Computed values

At the r2SCAN meta-GGA level, Rh2GeSb (No. 31) shows an unscreened plasma energy of the conduction electrons of 3.62 eV, a minimum unscreened plasma energy over polarizations of 2.62 eV, a lowest plasmon energy of 19.40 eV, a solar absorptance αs (opaque) of 50 %, a daylight transmission at 10 nm thickness of 21 % and a hyperbolic bandwidth of 0.11 eV. According to r2SCAN meta-GGA, Ti2Rh5Al (Pbam) has an average Bader charge of Ti of 1.55 e, an average Bader charge of Rh of -1.02 e and an average Bader charge of Al of 1.98 e. At the GGA-PBEsol level, Cu2CaO3 (No. 59) (-3% [100] uniaxial strain) shows an average DOS within approximately ±0.4 eV of the Fermi level of 0.286 states/eV per atom, an energy relative to the unstrained structure of 5.360 meV atom⁻¹ and an axial stress under uniaxial loading (tensile positive) of -4.457 GPa. According to HSE06 with spin–orbit coupling, electrons in InCaF5 (No. 15) has a Seebeck coefficient at room temperature and a carrier concentration of 1e+18 cm⁻³ of -435 uV/K, a Seebeck coefficient at room temperature and a carrier concentration of 1e+19 cm⁻³ of -242 uV/K and a Seebeck coefficient at room temperature and a carrier concentration of 1e+20 cm⁻³ of -85 uV/K. At the r2SCAN+U level, VAlAc2O6 (No. 12) shows an electric field gradient Vzz at Al of -0.28 ×10²¹ V/m², a (Vxx − Vyy)/Vzz at the Al site of 0.01, an Al quadrupolar coupling magnitude of 0.983 MHz, a highest nuclear quadrupole resonance frequency of aluminum of 0.295 MHz, an electric field gradient Vzz at Ac of 3.98 ×10²¹ V/m² and a (Vxx − Vyy)/Vzz at the Ac site of 0.21. At the r2SCAN meta-GGA level, zinc metatitanate (ZnTiO3) (No. 36) shows a position of the strongest Raman peak of 276 cm-1, a Raman peak area percent (strongest line) of 19, a scattering efficiency of the strongest Raman-active phonon of 700 ×10⁻⁹ per cm per sr, a total Raman scattering efficiency of 3600 ×10⁻⁹ per cm per sr and an average electronic dielectric constant of 5.49. According to r2SCAN+rVV10 with HSE06 band edges, cubic ZrO2(110) with a tetragonal Nb5Se4(100) overlayer, fit 2 (remark: this method failed a lab check: a barrier's change between two metals on one substrate) has an n-type Schottky barrier height of 0.705 eV and a p-type Schottky barrier height of 4.29 eV. At the r2SCAN meta-GGA level, the (110) surface of VNb4Si3 (No. 140) (top layer 2 Nb, then Si) shows a vacuum work function of 3.96 eV.